Cu2GeSSe2 (No. 36), (010)-plane biaxial strain: -1.2% / mBJ / computed Eg (direct): 0.645 eV